Simulation summary

crystal & space group & theory & result \\
\hline
Ta$_{2}$TiMg$_{2}$N$_{6}$ & C2/m, monoclinic & r2SCAN shifted to the HSE06 gap & calculated onset above band gap 0.95 eV; onset of direct absorption at 10 per μm 2.80 eV; direct absorption at 589 nm 0.00 per μm; efficiency of an ideal solar cell 0.5 μm thick by direct absorption 6.4 % \\
PtPdSrO$_{6}$ & P312, trigonal & r2SCAN shifted to the HSE06 gap & calculated onset above band gap 0.07 eV; onset of direct absorption at 10 per μm 1.09 eV; efficiency of an ideal solar cell 0.5 μm thick by direct absorption 29.5 % \\
Ag$_{4}$LiCl$_{5}$ & P3m1, trigonal & r2SCAN+rVV10 shifted to the HSE06 gap & calculated onset above band gap 0.25 eV; onset of direct absorption at 10 per μm 5.43 eV; direct absorption at 589 nm 0.00 per μm; efficiency of an ideal solar cell 0.5 μm thick by direct absorption 6.9 % \\
PuIn$_{2}$NiO$_{8}$ & C2/m, monoclinic & r2SCAN+U shifted to the HSE06 gap & calculated onset above band gap 0.45 eV; onset of direct absorption at 10 per μm 2.29 eV; direct absorption at 589 nm 0.42 per μm; efficiency of an ideal solar cell 0.5 μm thick by direct absorption 17.0 % \\
In$_{3}$AsTeSe$_{2}$ & Cm, monoclinic & r2SCAN+rVV10 shifted to the HSE06 gap & calculated onset above band gap 0.24 eV; onset of direct absorption at 10 per μm 2.48 eV; direct absorption at 589 nm 5.5 per μm; efficiency of an ideal solar cell 0.5 μm thick by direct absorption 27.0 % \\
C$_{18}$H$_{14}$BrN$_{3}$O$_{2}$S & P$\bar{1}$, triclinic & r2SCAN+rVV10 shifted to the HSE06 gap & calculated onset above band gap 0.02 eV; onset of direct absorption at 10 per μm 3.17 eV; direct absorption at 589 nm 0.00 per μm; efficiency of an ideal solar cell 0.5 μm thick by direct absorption 3.0 % \\
monoclinic UI₃Cl & C2/m, No. 12 & r2SCAN+rVV10 shifted to the HSE06 gap & calculated onset above band gap 0.23 eV; onset of direct absorption at 10 per μm 3.08 eV; direct absorption at 589 nm 0.11 per μm; efficiency of an ideal solar cell 0.5 μm thick by direct absorption 16.7 % \\
UBaPO$_{2}$ & Cmcm, orthorhombic & r2SCAN shifted to the HSE06 gap & calculated onset above band gap 0.78 eV; onset of direct absorption at 10 per μm 2.25 eV; direct absorption at 589 nm 1.3 per μm; efficiency of an ideal solar cell 0.5 μm thick by direct absorption 16.5 % \\
TaU$_{2}$S$_{6}$ & P2$_{1}$/c, monoclinic & r2SCAN shifted to the HSE06 gap & calculated onset above band gap 0.19 eV; onset of direct absorption at 10 per μm 0.75 eV; direct absorption at 589 nm 13 per μm; efficiency of an ideal solar cell 0.5 μm thick by direct absorption 15.2 % \\
Cs2CdCrS4 & Fddd & r2SCAN+rVV10 shifted to the HSE06 gap & calculated onset above band gap 0.01 eV; onset of direct absorption at 10 per μm 2.52 eV; direct absorption at 589 nm 0.00 per μm; efficiency of an ideal solar cell 0.5 μm thick by direct absorption 14.5 % \\
NpBa$_{3}$S$_{6}$ & R$\bar{3}$c, rhombohedral & r2SCAN+rVV10 shifted to the HSE06 gap & calculated onset above band gap 0.04 eV; onset of direct absorption at 10 per μm 1.89 eV; direct absorption at 589 nm 19 per μm; efficiency of an ideal solar cell 0.5 μm thick by direct absorption 29.7 % \\
CaBa$_{2}$Sb$_{2}$ & P2$_{1}$/c, monoclinic & r2SCAN+rVV10 shifted to the HSE06 gap & calculated onset above band gap 0.02 eV; onset of direct absorption at 10 per μm 2.21 eV; direct absorption at 589 nm 6.9 per μm; efficiency of an ideal solar cell 0.5 μm thick by direct absorption 23.7 % \\
K2InAsCl6 & R3 & r2SCAN+rVV10 shifted to the HSE06 gap & calculated onset above band gap 0.03 eV; onset of direct absorption at 10 per μm 2.34 eV; direct absorption at 589 nm 6.9 per μm; efficiency of an ideal solar cell 0.5 μm thick by direct absorption 28.7 % \\
AgTeBr & P2$_{1}$/m, monoclinic & r2SCAN+rVV10 shifted to the HSE06 gap & calculated onset above band gap 0.73 eV; onset of direct absorption at 10 per μm 2.15 eV; direct absorption at 589 nm 8.5 per μm; efficiency of an ideal solar cell 0.5 μm thick by direct absorption 14.8 % \\
FeSb$_{2}$O$_{4}$ & P4$_{2}$/m, tetragonal & r2SCAN+U shifted to the HSE06 gap & calculated onset above band gap 1.18 eV; onset of direct absorption at 10 per μm 3.39 eV; direct absorption at 589 nm 0.68 per μm; efficiency of an ideal solar cell 0.5 μm thick by direct absorption 13.7 % \\
VPO$_{4}$Cl & C2/c, monoclinic & r2SCAN+U shifted to the HSE06 gap & calculated onset above band gap 0.08 eV; onset of direct absorption at 10 per μm 3.15 eV; direct absorption at 589 nm 0.00 per μm; efficiency of an ideal solar cell 0.5 μm thick by direct absorption 7.1 % \\
Ca$_{2}$TeAt$_{2}$ & P$\bar{3}$m1, trigonal & r2SCAN shifted to the HSE06 gap + SOC & calculated onset above band gap 0.78 eV; onset of direct absorption at 10 per μm 3.46 eV; direct absorption at 589 nm 0.00 per μm; efficiency of an ideal solar cell 0.5 μm thick by direct absorption 1.6 % \\
FrNiSe$_{2}$O$_{8}$ & P$\bar{1}$, triclinic & r2SCAN+U shifted to the HSE06 gap & calculated onset above band gap 0.10 eV; onset of direct absorption at 10 per μm 2.54 eV; direct absorption at 589 nm 0.00 per μm; efficiency of an ideal solar cell 0.5 μm thick by direct absorption 13.7 % \\
HgCu$_{2}$I$_{4}$ & P$\bar{4}$2m, tetragonal & r2SCAN+rVV10 shifted to the HSE06 gap & calculated onset above band gap 0.07 eV; onset of direct absorption at 10 per μm 2.41 eV; direct absorption at 589 nm 5.3 per μm; efficiency of an ideal solar cell 0.5 μm thick by direct absorption 30.0 % \\
LiAuC2 & P-6m2 & r2SCAN shifted to the HSE06 gap & calculated onset above band gap 0.65 eV; onset of direct absorption at 10 per μm 2.94 eV; direct absorption at 589 nm 0.00 per μm; efficiency of an ideal solar cell 0.5 μm thick by direct absorption 6.1 % \\
SnZnSbP & Cc, monoclinic & r2SCAN+rVV10 shifted to the HSE06 gap & calculated onset above band gap 0.18 eV; onset of direct absorption at 10 per μm 1.85 eV; direct absorption at 589 nm 24 per μm; efficiency of an ideal solar cell 0.5 μm thick by direct absorption 26.6 % \\
NpSc$_{2}$Cs$_{3}$Te$_{6}$ & C2/m, monoclinic & r2SCAN+rVV10 shifted to the HSE06 gap & calculated onset above band gap 0.26 eV; onset of direct absorption at 10 per μm 2.19 eV; direct absorption at 589 nm 7.0 per μm; efficiency of an ideal solar cell 0.5 μm thick by direct absorption 23.8 % \\
HgKF & P4/nmm, tetragonal & r2SCAN+rVV10 shifted to the HSE06 gap & calculated onset above band gap 0.31 eV; onset of direct absorption at 10 per μm 1.86 eV; efficiency of an ideal solar cell 0.5 μm thick by direct absorption 20.8 % \\
Ni$_{2}$Ag$_{5}$F$_{12}$ & C2/m, monoclinic & r2SCAN+U shifted to the HSE06 gap & calculated onset above band gap 0.06 eV; onset of direct absorption at 10 per μm 1.62 eV; efficiency of an ideal solar cell 0.5 μm thick by direct absorption 30.3 % \\
TaNaK$_{2}$Te$_{4}$ & I$\bar{4}$2m, tetragonal & r2SCAN+rVV10 shifted to the HSE06 gap & calculated onset above band gap 0.02 eV; onset of direct absorption at 10 per μm 2.19 eV; direct absorption at 589 nm 8.2 per μm; efficiency of an ideal solar cell 0.5 μm thick by direct absorption 27.8 % \\
YTeAt & Pmmn, orthorhombic & r2SCAN+rVV10 shifted to the HSE06 gap & calculated onset above band gap 0.72 eV; onset of direct absorption at 10 per μm 2.95 eV; direct absorption at 589 nm 0.00 per μm; efficiency of an ideal solar cell 0.5 μm thick by direct absorption 7.1 % \\
Al$_{2}$Mn$_{6}$Ca$_{7}$SrO$_{20}$ & P1, triclinic & r2SCAN+U shifted to the HSE06 gap & calculated onset above band gap 0.45 eV; onset of direct absorption at 10 per μm 3.13 eV; direct absorption at 589 nm 0.00 per μm; efficiency of an ideal solar cell 0.5 μm thick by direct absorption 11.8 % \\
C$_{10}$H$_{5}$F$_{3}$N$_{4}$S & P$\bar{1}$, triclinic & r2SCAN+rVV10 shifted to the HSE06 gap & calculated onset above band gap 0.09 eV; onset of direct absorption at 10 per μm 3.50 eV; direct absorption at 589 nm 0.00 per μm; efficiency of an ideal solar cell 0.5 μm thick by direct absorption 2.3 % \\
SrCaV2O6 & Pmc21 & r2SCAN+U shifted to the HSE06 gap & calculated onset above band gap 0.19 eV; onset of direct absorption at 10 per μm 2.59 eV; direct absorption at 589 nm 5.1 per μm; efficiency of an ideal solar cell 0.5 μm thick by direct absorption 23.9 % \\
NiV$_{3}$P$_{4}$O$_{16}$ & Pm, monoclinic & r2SCAN+U shifted to the HSE06 gap & calculated onset above band gap 0.16 eV; onset of direct absorption at 10 per μm 1.73 eV; efficiency of an ideal solar cell 0.5 μm thick by direct absorption 24.8 % \\
Pu$_{2}$LaNa$_{3}$Te$_{6}$ & C2/m, monoclinic & r2SCAN+rVV10 shifted to the HSE06 gap & calculated onset above band gap 0.69 eV; onset of direct absorption at 10 per μm 3.08 eV; direct absorption at 589 nm 0.44 per μm; efficiency of an ideal solar cell 0.5 μm thick by direct absorption 12.6 % \\
CrZnSiO$_{5}$ & P$\bar{1}$, triclinic & r2SCAN+U shifted to the HSE06 gap & calculated onset above band gap 0.17 eV; onset of direct absorption at 10 per μm 2.41 eV; direct absorption at 589 nm 6.6 per μm; efficiency of an ideal solar cell 0.5 μm thick by direct absorption 23.6 % \\